DFT results

r2SCAN meta-GGA predicts that D019 WCo₃(101̄1) surface in P6₃/mmc, no. 194 (WCo-terminated, with 2 Co beneath) has a Co magnetic moment (topmost sites, within atomic spheres) of 1.57 μ_B.